Simulation summary

| formula | symmetry | functional | result |
|---|---|---|---|
| Ca2MoSeO8 | I-4 | DFT-PBEsol | average ε$_∞$ 3.768; mean linear thermal expansivity at 300 K 13.14 ppm/K; Grüneisen parameter at 300 K 1.355; heat capacity C$_p$ at 300 K 228.2 J/(mol K); S_298.15 235.6 J/(mol K); n$_{avg}$ (long-wavelength limit, mean over directions) 1.941 |
| MgBeO$_2$ (magnesium beryllium oxide) | Cm, no. 8 | DFT-PBEsol | average ε$_∞$ 3.120; mean linear thermal expansivity at 300 K 6.154 ppm/K; Grüneisen parameter at 300 K 0.895; heat capacity C$_p$ at 300 K 65.96 J/(mol K); S_298.15 48.68 J/(mol K); n$_{avg}$ (long-wavelength limit, mean over directions) 1.766 |
| Cd$_2$BaC$_3$N$_6$ | C2/m, no. 12 | DFT-PBEsol | average ε$_∞$ 4.251; mean linear thermal expansivity at 300 K 8.526 ppm/K; Grüneisen parameter at 300 K 0.924; heat capacity C$_p$ at 300 K 213.4 J/(mol K); S_298.15 275.9 J/(mol K); n$_{avg}$ (long-wavelength limit, mean over directions) 2.062 |
| ScInNb$_2$O$_8$ (scandium indium niobium oxide) | P2, no. 3 | DFT-PBEsol | average ε$_∞$ 5.363; mean linear thermal expansivity at 300 K 4.022 ppm/K; Grüneisen parameter at 300 K 0.772; heat capacity C$_p$ at 300 K 228.6 J/(mol K); S_298.15 220.0 J/(mol K); n$_{avg}$ (long-wavelength limit, mean over directions) 2.316 |
| Mg$_3$BeSe$_4$ (magnesium beryllium selenide) | P$\bar{4}$3m, no. 215 | DFT-PBEsol | average ε$_∞$ 5.177; mean linear thermal expansivity at 300 K 6.102 ppm/K; Grüneisen parameter at 300 K 0.630; heat capacity C$_p$ at 300 K 179.76 J/(mol K); S_298.15 243.76 J/(mol K); n$_{avg}$ (long-wavelength limit, mean over directions) 2.275 |
| BaCa$_3$Se$_4$ (barium calcium selenide) | Pm$\bar{3}$m, no. 221 | DFT-PBEsol | average ε$_∞$ 5.805; mean linear thermal expansivity at 300 K 15.61 ppm/K; Grüneisen parameter at 300 K 1.584; heat capacity C$_p$ at 300 K 197.20 J/(mol K); S_298.15 315.84 J/(mol K); n$_{avg}$ (long-wavelength limit, mean over directions) 2.409 |
| Be2TeO | Cm | DFT-PBEsol | average ε$_∞$ 5.543; mean linear thermal expansivity at 300 K 5.320 ppm/K; Grüneisen parameter at 300 K 0.444; heat capacity C$_p$ at 300 K 71.76 J/(mol K); S_298.15 80.20 J/(mol K); n$_{avg}$ (long-wavelength limit, mean over directions) 2.354 |
| Mg$_2$SiGeO$_6$ | R3, no. 146 | DFT-PBEsol | average ε$_∞$ 3.398; mean linear thermal expansivity at 300 K 7.033 ppm/K; CTE perpendicular to c at 300 K 6.150 ppm/K; CTE ∥ c at 300 K 8.799 ppm/K; Grüneisen parameter at 300 K 1.299; heat capacity C$_p$ at 300 K 171.0 J/(mol K) |
| CdMg$_2$C$_3$N$_6$ | C2/m, no. 12 | DFT-PBEsol | average ε$_∞$ 3.825; mean linear thermal expansivity at 300 K 10.84 ppm/K; Grüneisen parameter at 300 K 1.229; heat capacity C$_p$ at 300 K 202.9 J/(mol K); S_298.15 199.3 J/(mol K); n$_{avg}$ (long-wavelength limit, mean over directions) 1.956 |